Within CHGNet 0.3.0 (machine-learned potential), MnFePd6 in Fm-3m is found to have a volume of the unit cell of 477.0 Å³ and a number of formula units Z of 4. V4Co5 in I4/mmm was studied in r²SCAN, where its conventional cell volume (18 atoms) equals 203.2 Å³. Within r²SCAN+rVV10, Al2SeS in R3m, #160 is found to have a unit cell volume (hexagonal axes) of 280.1 Å³, a number of atoms in the cell of 12 and a volume per atom of 23.34 Å³. WPtS3Te in P3m1, #156 was studied in PBE+D3(BJ), where its cell volume V equals 117.2 Å³ and its number of atoms in the cell equals 6. Within SG4, Li3AuS2 in R32, #155 is found to have a cell volume (hexagonal axes, Z = 3) of 391.3 Å³. Within r²SCAN, rutile germanium(IV) oxide is found to have a unit cell volume of 56.07 Å³, a number of atoms in the cell of 6 and a volume per atom of 9.346 Å³. 4H-Ge in P63/mmc was studied in MACE-MPA-0 (machine-learned potential), where its unit cell volume (8 atoms) equals 188.0 Å³. Within r²SCAN+U, Mn2HfWO8 in Cmmm, #65 is found to have a cell volume (Z = 2) of 275.5 Å³ and a volume per atom of 11.48 Å³. AuCu3-type LuPd3 was studied in PET-OMATPES (a learned potential that was trained on r²SCAN), at its own relaxed structure and not DFT's, where its volume of the unit cell (4 atoms) equals 66.12 Å³ and its volume per atom equals 16.53 Å³. Within mBEEF, Ba2HfTiRh2P4 in C222, #21 is found to have a cell volume V (20 atoms) of 428.4 Å³. PdCuZn2 in Fm-3m, #225 was studied in r²SCAN, where its unit cell volume (Z = 4) equals 212.8 Å³. Within PBEsol+D3(BJ), B1 zinc monoxide is found to have a cell volume V (Z = 4) of 76.05 Å³ and a volume per atom of 9.506 Å³. Within r²SCAN, Sc4NiTe in Pnma, #62 is found to have a cell volume of 505.7 Å³ and a number of formula units Z of 4. Within r²SCAN, Zr2CuGeSi3 in Cmcm is found to have a cell volume of 456.4 Å³, a number of atoms in the cell of 28 and a volume per atom of 16.30 Å³. Within optPBE-vdW, Mg3Cu6AlGa2 in C2/m, #12 is found to have a unit-cell volume (24 atoms) of 351.5 Å³ and a volume per atom of 14.65 Å³. Within r²SCAN+D3(BJ), Sb4AsPTeS3 in Cm is found to have a unit cell volume of 511.3 Å³ and a number of formula units Z of 2. bowieite (dirhodium trisulfide) was studied in SCAN, where its volume of the unit cell (20 atoms) equals 313.4 Å³. Within PET-MAD-S 1.6 (machine-learned potential), CsLiMoSe4 in F-43m, #216 is found to have a volume of the unit cell (Z = 4) of 1303 Å³. Ir3Te4Se2 in C2/m, #12 was studied in r²SCAN, where its unit cell volume equals 409.3 Å³ and its number of atoms in the cell equals 18. Ta4W in R-3m, #166 was studied in r²SCAN, where its volume of the unit cell (hexagonal axes) equals 263.0 Å³, its number of formula units Z equals 3 and its volume per atom equals 17.54 Å³. Pt2SSe3 in Pm, #6 was studied in rev-vdW-DF2, where its unit cell volume (6 atoms) equals 119.9 Å³. Within r²SCAN, NaLiZnS2 in I-4m2, #119 is found to have a unit cell volume of 187.6 Å³ and a number of atoms in the cell of 10. Within HSE06, BaAlCuAs2 in I-4m2, #119 is found to have a volume of the conventional unit cell (10 atoms) of 222.1 Å³. CsInS2 in I4/mcm was studied in optB88-vdW, where its unit cell volume (16 atoms) equals 489.4 Å³.